{"formula": "Ca5Au2In", "sg": "I4/mcm", "xc": "DFT (r2SCAN)", "Drude plasma frequency [eV]": 2.47, "rms electron group velocity at EF [×10⁵ m/s]": 3.51, "ρ·λ [×10⁻¹⁶ Ω m²]": 30.1, "plasma frequency along the direction where it is lowest [eV]": 2.46, "largest intraband plasma frequency [eV]": 2.50, "electrical resistivity times electron mean free path (ρ·λ) for transport along the best axis [×10⁻¹⁶ Ω m²]": 29.7}
{"formula": "LaSc2Ga3", "sg": "P4/mmm", "xc": "WC", "DOS within ~0.2 eV of EF [states/eV per atom]": 0.521}
{"formula": "Nb12RhPt3", "sg": "Pmmm", "xc": "DFT (r2SCAN)", "stiffness matrix element C11 [GPa]": 391, "stiffness matrix element C12 [GPa]": 127, "stiffness matrix element C13 [GPa]": 127, "stiffness matrix element C22 [GPa]": 392, "stiffness matrix element C23 [GPa]": 128, "stiffness matrix element C33 [GPa]": 391}
{"formula": "C2/c BiVO4(010) on C2/c LuNbO4(010)", "xc": "r2SCAN+rVV10", "work of separation per unit area [J/m2]": 1.70, "shortest distance across the interface [Å]": 2.30, "interface dipole [eV]": 0.291}
{"formula": "Ca2Ni6P5", "sg": "Pmmn", "xc": "DFT (r2SCAN)", "volume [Å3/atom]": 15.5}
{"formula": "IrPd3Pt4", "sg": "I4/mmm", "xc": "DFT (r2SCAN)", "minimum iridium–platinum bond distance d_min [Å]": 2.75, "minimum palladium–platinum bond distance d_min [Å]": 2.75, "minimum Pd–Pd interatomic distance [Å]": 2.76}
{"formula": "InAlSb (75% In)/In0.875Ga0.125As0.0625Sb0.9375 interface, coherently strained to (001)-oriented In0.75Al0.25Sb", "xc": "HSE06 with spin–orbit coupling", "remark": "a layer has next to no gap", "CBM of In0.875Ga0.125As0.0625Sb0.9375 relative to In0.75Al0.25Sb [eV]": -0.400, "VBM of In0.75Al0.25Sb relative to In0.875Ga0.125As0.0625Sb0.9375 [eV]": -0.095, "theoretical band gap of In0.75Al0.25Sb [eV]": 0.529, "theoretical band gap of In0.875Ga0.125As0.0625Sb0.9375 [eV]": 0.035}
{"formula": "PdPuO4", "sg": "P2_1/c", "xc": "DFT (r2SCAN)", "valence-band hole effective mass at an angle of 3° to c [m₀]": 1.1, "hole effective mass along b [m₀]": 1.3, "hole effective mass at 3° from the normal to the bc plane [m₀]": 9.7}